| Compound | Symmetry | Functional | Result |
|---|---|---|---|
| IrNiSi2 | Pmm2 | DFT (PBEsol) | unit cell volume (4 atoms) 49.74 Å³; volume per atom 12.43 Å³ |
| NaSmP2S6 | P21/c | DFT (PBEsol) | conventional cell volume (40 atoms) 860.4 Å³; volume per atom 21.51 Å³ |
| Tl2Mg3PdO8 | R-3m | DFT (r2SCAN) | cell volume V (hexagonal axes, 42 atoms) 509.5 Å³ |
| Al2 Hf1 V1 | #123 | hybrid DFT (HSE06) | unit-cell volume (Z = 1) 65.37 Å³ |
| Cs2 S3 Ti1 | #63 | r2SCAN+rVV10 | cell volume V (24 atoms) 735.4 Å³ |
| Sc2RuCd | Pm-3m | r2SCAN+rVV10 | unit cell volume 298.1 Å³; number of atoms in the cell 16; volume per atom 18.63 Å³ |
| Fe1 Rh2 Ti3 | #123 | DFT (r2SCAN) | volume of the conventional unit cell (Z = 1) 84.52 Å³ |
| Cd1 Cs1 F6 Rb1 Zn1 | #216 | PET-MAD-S 1.6 (machine-learned potential) | volume of the unit cell 633.8 Å³; number of atoms in the cell 40; volume per atom 15.85 Å³ |
| Lu1 O8 Ta2 Y1 | #5 | DFT (PBEsol) | cell volume (24 atoms) 285.3 Å³ |
| Cl | #64 | BLYP+D3 | volume of the unit cell 221.6 Å³; number of atoms in the cell 8 |
| rock-salt YbS | - | rev-vdW-DF2 | conventional cell volume 169.0 Å³; number of atoms in the cell 8 |
| Co2 Sc1 | #194 | DFT (r2SCAN) | unit cell volume 165.0 Å³; number of formula units Z 4; volume per atom 13.75 Å³ |